Calculated properties

ordered In₀.₅Ga₀.₅As₀.₅P₀.₅ (space group #160)
functional: r²SCAN+rVV10
VB1–VB2 splitting: 0.00 eV

C₁₈H₆Mg₃O₁₂ (space group #148)
functional: r²SCAN+rVV10
VB1–VB2 splitting: 0.00 eV